- Mg3MnS4 (P-43m): r²SCAN energy above the convex hull 34 meV per atom, E_coh 4.03 eV atom⁻¹, mass per unit volume 2.36 g/cm3
- CoPd3 (R-3m): r²SCAN intensity reflection coefficient at 450 nm 63 %, intensity reflection coefficient at 550 nm 68 %, intensity reflection coefficient at 633 nm 69 %, intensity reflection coefficient at 650 nm 69 %
- Co2UN2 (P4mm): r²SCAN E_f -0.76 eV atom⁻¹
- C5H3N2S2 (P21): r2SCAN+rVV10 energy above the convex hull 342 meV per atom, E_coh 4.91 eV atom⁻¹, mass per unit volume 1.86 g/cm3
- Y2Ni2Ga (Immm), -0.75% biaxial strain in the (001) plane: PET-OMat-S (machine-learned potential) lowest zone-center optical phonon frequency (negative if imaginary) 119.5 cm⁻¹
- C4H10N4O6 (P21/c): HSE computed lowest direct bandgap 4.91 eV, computed energy gap including spin-orbit interaction 4.91 eV
- KNaPo5 (Cm): r2SCAN+rVV10 V/N 38.2 Å^3/atom
- cubic CuI(110)/tetragonal CdSiAs2(101): r2SCAN+rVV10 work per unit area to separate the interface into two free surfaces 0.392 J m-2, shortest nearest-neighbour distance across the interface 2.31 Å, interface dipole Δ -0.163 eV